Within RPBE, the Pd2CdIn2 (01-11) surface (space group P-3m1, #164) (remark: on (01−11), S next to In, H to Pd) is found to have a barrier to splitting gaseous H2S in RPBE of 0.36 eV and a transition-state energy for splitting H2S in RPBE of 0.358 eV. Within r2SCAN + SOC, electrons in the conduction band of AgB3O5 (space group Pna21, #33) is found to have a Seebeck coefficient at 300 K (doping 1e+18 per cm³) of -481 μV/K, a Seebeck coefficient at 300 K (doping 1e+19 per cm³) of -286 μV/K, a Seebeck coefficient at 300 K (doping 1e+20 per cm³) of -116 μV/K and a Seebeck coefficient at 300 K (doping 1e+21 per cm³) of -29 μV/K. Within GGA-PBEsol, Zr2TiCu (space group P4/mmm, #123) (+1% biaxial strain in the (100) plane) is found to have a density of states within about 0.2 eV of the Fermi level of 0.781 states/eV per atom, a mean Fermi velocity of 2.968 10⁵ m/s, an energy relative to the unstrained cell of 2.188 meV/atom and a mean in-plane stress, positive in tension of 1.926 GPa. Within HSE, langasite-type barium niobium gallium silicate is found to have a net moment of 0.0 μB per atom. Within r2SCAN+rVV10, BaPtBiAs (space group Cmcm) is found to have a states at Fermi level with spin-orbit coupling of 0.37 per eV per atom. Zr0.36La0.26Si0.26Ti0.12Ox glass was studied in r2SCAN+rVV10 (remark: a learned potential made the glass; this method failed its lab check; its conductivities tend to be low), where its Allen-Feldman thermal conductivity at 300 K equals 0.775 W/(m K) and its thermal diffusivity at 300 K equals 0.347 mm²/s. MgCdCoAs2O8 (space group P1, #1) (+1.6% biaxial strain in the (001) plane) was studied in r2SCANh, where its net moment equals 0.2 μB per atom. CaScO(BO3) (space group Pnma) was studied in r²SCAN, where its mean on site force constant (Ca) equals 150 N/m, its mean on site force constant (Sc) equals 248 N/m, its mean on site force constant (B) equals 616 N/m and its mean on site force constant (O) equals 283 N/m. CuAl2-type iron distannide was studied in r²SCAN, where its elastic constant (C11) equals 177 GPa, its elastic constant (C12) equals 20.3 GPa, its elastic constant (C13) equals 39.1 GPa, its elastic constant (C33) equals 185 GPa, its elastic constant (C44) equals 47.9 GPa and its elastic constant (C66) equals 70.2 GPa. Within r²SCAN, KCd2F6 (space group P-31m) is found to have a net moment of 0.1 μB per atom. Pb2Ti3SnW3O18 (space group P-1, #2) was studied in Meep, on r2SCAN with the gap of HSE06, where its efficiency of a flat lens's zone at 532 nm equals 69 %. Within r²SCAN, NH4PbCl3 (space group R3) is found to have a field gradient Vzz (N) of 0.20 ×10²¹ V/m², a field gradient's asymmetry (N) of 0.00, a quadrupole coupling size (N) of 0.101 MHz, a highest NQR line (N) of 0.076 MHz, a field gradient Vzz (Pb) of -5.19 ×10²¹ V/m² and a field gradient's asymmetry (Pb) of 0.00.